r2SCAN run on Hf2La3N6 (space group I4/mmm, #139) finished: permittivity at 633 nm (ε1) = 7.4, permittivity at 633 nm (ε2) = 2.2
r2SCAN run on In5AgSe8 (space group P-42m, #111) (remark: without LO-TO splitting) finished: highest zone-center phonon frequency = 233 cm-1
r2SCAN+rVV10 run on CdMg2Cl6 (space group C2/m, #12) finished: electron mass (at 6° from the normal to the ab plane) = 0.48 m_e, electron mass (along b) = 0.49 m_e, electron mass (at 6° from a) = 0.77 m_e
PBEsol run on In2O3 (space group C2/m, #12), with the lattice vectors of Sc2O3 finished: lowest optical phonon at the zone centre (negative if imaginary) = 82.57 cm⁻¹, mean electronic relative permittivity = 4.950, long-wavelength refractive index (mean over directions) = 2.225; vs lab value: unstrained In2O3 (Ia-3): refractive index = 2.05 (298 K, at photon energy near the band gap); unstrained In2O3 (bixbyite, Ia-3): electronic permittivity = 4.6
r2SCAN run on Zr5Sc2O13 (space group R3, #146), neutral scandium vacancy, Sc-rich finished: formation energy = 12.61 eV
r2SCAN+rVV10 run on amorphous B42Zn40Si18 oxide (remark: a learned potential made the glass) finished: density = 3.48 g/cm³
PBEsol run on AlPt5Zr (space group C2/m, #12), (71-1) slab finished: surface energy = 1.95 J/m2
r2SCAN+U run on Na2FeO4 (space group Cmcm) finished: volume = 13.4 Å³/atom
r2SCAN run on 8H-ZnS, +1.6% (11-20) biaxial strain, out-of-plane dimension fixed finished: lowest optical phonon at the zone centre (negative if imaginary) = 34.03 cm⁻¹, mean electronic relative permittivity = 5.422, long-wavelength refractive index (mean over directions) = 2.329; vs lab value: unstrained ZnS (cubic, F-43m): refractive index = 2.35 (at 633 nm, bulk); unstrained ZnS (zincblende, F-43m): electronic permittivity = 5
r2SCAN run on Au2Mg8Ge (space group Immm, #71) finished: states at Fermi level with spin-orbit coupling = 0.28 per eV per atom
r2SCAN+rVV10 run on AlYSe3 (space group Cm, #8) finished: electrons per atom (filled shells, Y 4d) = 1.8, electrons per atom (filled shells, Al 3p) = 1.7, electrons per atom (filled shells, Se 4p) = 4.6, band centre from the valence band top (filled shells, Se 4p) = -2.08 eV
r2SCAN run on Cu2Ca4BaN4 (space group P4/ncc, #130), (110) slab, outermost layer half a plane of Ba, subsurface CuN2 finished: filled surface states above valence top = 0.12 eV, empty surface states below conduction bottom = 0.13 eV, tensile surface stress averaged over directions = 0.7 N/m
r2SCAN run on In3Pt2Ba (space group C2/m, #12) finished: formation energy = -0.72 eV/atom
r2SCAN run on CuAs2 (space group P2_1/c, #14) finished: bulk over shear modulus = 1.86, longitudinal sound speed = 4.64 km/s, transverse sound speed = 2.59 km/s, mean sound speed = 2.89 km/s, Debye temperature = 320 K, minimum lattice thermal conductivity = 0.76 W/(m K)
HSE06 + spin-orbit coupling run on HfZrTiPd4As4 (space group Pm) finished: undoped Seebeck coefficient (300 K) = 3 μV/K, undoped Seebeck coefficient (600 K) = 6 μV/K, undoped Seebeck coefficient (900 K) = 11 μV/K
rVV10 run on ordered Zr0.5Ti0.5Se2 (space group P2/m, #10) finished: density of states within about 0.4 eV of the Fermi level = 0.303 states/eV per atom
LDA run on Y2ZnAl (space group Fm-3m), neutral Y vacancy, 32-atom cell finished: density of states within about 0.4 eV of the Fermi level = 0.729 states/eV per atom
PET-OMAD-S (machine-learned potential) run on BaPbIn2N2 (space group Imma) finished: formation energy = 0.03 eV/atom
r2SCAN+rVV10 run on SrLaRh (space group P3m1) finished: resistivity times mean free path along worst axis = 51.3 ×10⁻¹⁶ Ω m²
r2SCAN run on Mg4AgZn (space group I422) finished: resistivity times mean free path along worst axis = 14.3 ×10⁻¹⁶ Ω m²
PBEsol run on MgRuAl (space group Pmmm) finished: bulk modulus = 104 GPa
r2SCAN+rVV10 run on SiO2(101) (P4_12_12) covered by hexagonal Ti(0001) finished: shortest distance across = 2.07 Å, interface dipole = -1.21 eV
r2SCAN with HSE06 band edges run on RbH2PO3 (space group P2_1/c, #14) (remark: only lower bounds) finished: n type limit below conduction band = 3.27 eV
r2SCAN run on PtFe2 (space group I4/mmm, #139) finished: largest atomic moment = 3.20 μB, magnetisation = 0.00 T, size of the spin polarisation at Fermi level = 0.00 %, lead of parallel spins over the best other order = -16 meV per magnetic atom